| formula | space group | system | theory | remark | result |
|---|---|---|---|---|---|
| Mn3Fe3Si2 | No. 160 | - | r²SCAN | - | Mn 3d partial density of states at the Fermi level per eV per Mn atom 0.62; Fe 3d partial density of states at the Fermi level per eV per Fe atom 0.41; Si 3p partial density of states at the Fermi level per eV per Si atom 0.19 |
| Cu5Sn | No. 65 | - | r²SCAN | - | atomic volume 13.2 Å^3/atom |
| AlP | No. 136 | +3% biaxial strain in the (100) plane | SG4 | - | lowest zone-center optical phonon frequency (negative if imaginary) 56.00 cm⁻¹ |
| VRu2Zn | No. 123 | -1% uniaxial strain along [110] | PBEsol | doubtful: differences from other cells or methods may come from unequal k-meshes, smearings or other settings | lowest zone-center optical phonon frequency (negative if imaginary) -27.58 cm⁻¹ |
| Sc4SSe5 | C2/m | - | PET-MAD-S 1.6 (machine-learned potential) | - | lowest zone-center optical phonon frequency (negative if imaginary) 67.27 cm⁻¹ |
| C10H12N2 | No. 14 | - | r²SCAN+rVV10 | - | distance to the convex hull 151 meV per atom; cohesive energy per atom 4.83 eV atom⁻¹; mass per unit volume 1.33 g/cm3 |
| Mo7Ag | No. 123 | - | MACE-MPA-0 (machine-learned potential) | - | C44 70.37 GPa; VRH Poisson's ratio 0.365; longitudinal sound speed in the polycrystalline material 5.699 km/s; S-wave velocity of the polycrystalline material 2.630 km/s; θ_D from elastic constants 349.9 K |
| Mg3ZnO2S2 | No. 25 | - | PBEsol | - | maximum phonon frequency at Γ (simulation cell) 603.8 cm⁻¹ |
| interface between aluminum(001) and MoSi-terminated trimolybdenum silicide (001) | - | - | r²SCAN+rVV10 | this method failed its lab check | interface separation energy 2.80 J m-2; adhesion work (no more than twice the surface energy of the metal) 2.39 J m-2; contact angle θ 0 degrees |
| GeAs4Se7 | No. 164 | - | r²SCAN+rVV10 shifted to the HSE06 gap | - | RI (long-wavelength limit) 5.63; clamped-ion dielectric permittivity ε(∞) 31.7; real part of the complex refractive index at 589 nm 6.21; long-wavelength birefringence 0.607; refractive-index anisotropy at 589 nm 2.297; E_onset (direct absorption, α = 1/μm) 0.86 eV |
| SrHI | No. 129 | - | r²SCAN with spin–orbit coupling | - | r2SCAN+SOC band gap 3.57 eV |
| L10 CoNi | P4/mmm | 1 + 1 superlattice | HSE06 | - | computed energy gap 0.00 eV |
| LiNi2P3O10 | P21/m | - | r²SCAN+U | - | computed energy gap 4.38 eV |
| ZnP4 | P41212 | electrons | HSE06 with spin–orbit coupling | - | thermoelectric power (TEP) at 900 K with doping of 1e+18 per cubic centimetre -757 uV/K; thermoelectric power (TEP) at 900 K with doping of 1e+19 per cubic centimetre -562 uV/K; thermoelectric power (TEP) at 900 K with doping of 1e+20 per cubic centimetre -365 uV/K; thermoelectric power (TEP) at 900 K with doping of 1e+21 per cubic centimetre -176 uV/K |
| Ge2S5 | No. 2 | - | r²SCAN+rVV10 | - | vibrational contribution to the free energy at 50 K 44 meV per atom; vibrational contribution to the free energy at 100 K 40 meV per atom; vibrational contribution to the free energy at 200 K 24 meV per atom; vibrational contribution to the free energy at 298 K -1 meV per atom; vibrational contribution to the free energy at 600 K -119 meV per atom; vibrational contribution to the free energy at 1000 K -334 meV per atom |
| RbDyZnTe3 | No. 63 | - | r²SCAN+rVV10 | - | root-mean-square displacement of Rb along one axis at 298 K 0.164 Å; root-mean-square displacement of Dy along one axis at 298 K 0.116 Å; root-mean-square displacement of Zn along one axis at 298 K 0.132 Å; root-mean-square displacement of Te along one axis at 298 K 0.116 Å |
| Ba2ScO3F | No. 107 | Sc vacancy defect (Vac_Sc), in the growth that favours it most | r²SCAN with HSE06 band edges | - | formation energy E_f of the defect with charge -3 for a Fermi level at the top of the valence band 8.72 eV |
| CuZrF6 | No. 87 | - | OFR2 | - | magnetic moment 0.12 μB per atom |
| WRu2Cu | No. 225 | - | vdW-DF3-opt1 | - | electronic DOS in a window of about ±0.2 eV centered on the Fermi energy 1.067 states/eV per atom; average electron speed at the Fermi level 3.174 10⁵ m/s |
| m-ZrO2 | - | Sr–La complex (Sr_Zr–La_Zr) | PBE0 | - | pairing energy for La_Zr (q = -1) + Sr_Zr (q = -2) → (La_Zr-Sr_Zr) (q = -3) (positive means attraction) -0.18 eV |
| Ca3AuAl3 | No. 12 | - | r²SCAN | - | NN Au–Al separation 2.59 Å; Al–Al nearest-neighbor distance 2.62 Å; NN Ca–Au separation 3.16 Å; NN Ca–Al separation 3.20 Å |
| Rb2TiO2(OH)2 | No. 15 | - | HSE06 | - | computed minimum direct energy gap 5.49 eV; computed E_g (with SOC) 5.49 eV; mass per unit volume 3.04 g/cm3; decomposition energy ΔE_d (compound minus competing phases) 20 meV per atom |
| BiSn4S7 | No. 8 | - | r²SCAN+rVV10 | - | K_0 38 GPa |
| SrAuSi3 | No. 107 | - | r²SCAN | - | plasma energy ħω_p 5.1 eV; rms Fermi velocity √⟨v_F²⟩ 0.90 ×10⁶ m/s; logarithmic average phonon frequency ω_log 19 meV; λ-weighted rms phonon frequency √⟨ω²⟩ 25 meV; electron-phonon coupling constant λ times mean square phonon energy 310 meV²; λ-weighted median phonon energy 18 meV |